* RhPdSi2 in P21/c: DFT (r2SCAN) unit cell volume 456.0 Å³, number of atoms in the cell 32
* Zr3Te in I-4: DFT (r2SCAN) unit cell volume (32 atoms) 735.1 Å³